Simulation summary

Formula	Space group	System	Method	Remark	Result
ordered ScMg0.5Zn2.5	Amm2	-	r2SCAN	-	mean atoms-in-molecules (AIM) basin volume for Sc 12.2 Å³; mean atoms-in-molecules (AIM) basin volume for Mg 6.4 Å³; mean atoms-in-molecules (AIM) basin volume for Zn 20.9 Å³
lithium calcium arsenide (LiCaAs)	P-6m2	-	PET-MAD-S 1.6 (machine-learned potential)	-	C44 18.41 GPa; Hill-averaged Poisson ratio 0.230; polycrystalline longitudinal sound velocity 5.157 km s⁻¹; speed of sound (shear waves, polycrystal) 3.056 km s⁻¹; θD^el 363.1 K
PtGeSe4	C2/m	-	r2SCAN+rVV10	-	energy above hull (E_hull) 0.0 meV atom⁻¹; atomization energy per atom 3.87 eV/atom; density 7.26 g cm⁻³; formation energy E_f calculated with spin–orbit coupling (SOC) -0.370 eV/atom
Sn5GeSi4C2	Cm	biaxially strained by +2% in the (001) plane	r2SCAN	-	average volume per atom 22.5 Å³ per atom
titanium platinum silicide (TiPtSi)	Pnma	conduction electrons	r2SCAN with spin–orbit coupling	The undoped crystal's own electrons and holes change the coefficient by 10 μV/K or more up to 10²⁰ per cm³ at 300 K, up to 10²¹ at 600 K and up to 10²¹ at 900 K, and the second set's often at heavier doping and lower temperature too. Those values, of which some even have their sign reversed, hang on the overlap, and on giving electrons and holes the same relaxation time. HSE06 gives these bands no gap	thermopower S with 1e+18 carriers/cm³ at 600 K 13 uV/K; thermopower S with 1e+19 carriers/cm³ at 600 K 13 uV/K; thermopower S with 1e+20 carriers/cm³ at 600 K 5 uV/K; thermopower S with 1e+21 carriers/cm³ at 600 K -49 uV/K
barium tungsten oxide (BaW6O18)	C2/m	-	r2SCAN+U	-	principal component of the electric field gradient at the barium site 7.59 ×10²¹ V/m²; EFG asymmetry parameter η at the Ba site 0.81; size of the Ba NMR quadrupolar coupling CQ 43.3 MHz; maximum barium nuclear quadrupole resonance (NQR) frequency 23.9 MHz
RbLaGeSe4	P21	-	r2SCAN+rVV10	-	me*[010] 0.43 m_0; electron effective mass along a direction 6° from [100] 1.3 m_0; conduction-band effective mass at 6° from the normal to the (001) plane 4.2 m_0
C19H15N3OS	P21	-	r2SCAN+rVV10	-	size of the S NMR quadrupolar coupling CQ 36.5 MHz; maximum sulfur nuclear quadrupole resonance (NQR) frequency 20.3 MHz
BaCu2SiTe4	I222	-	HSE06 with spin–orbit coupling	-	intrinsic Seebeck coefficient at 300 K -171 uV/K; intrinsic Seebeck coefficient at 600 K -92 uV/K; intrinsic Seebeck coefficient at 900 K -71 uV/K
K2Be2Si6O15	Cmc21	-	r2SCAN	without LO-TO splitting	highest phonon wavenumber at q = 0 (without LO–TO splitting) 1208 cm^-1
palladium gallium germanide (Pd7GaGe2)	I4/mmm	-	r2SCAN	-	R(450 nm) 54 %; R(550 nm) 60 %; R(633 nm) 64 %; R(650 nm) 64 %
Sr3SnN	C2/m	-	r2SCAN	-	r2SCAN band gap before spin-orbit correction 0.34 eV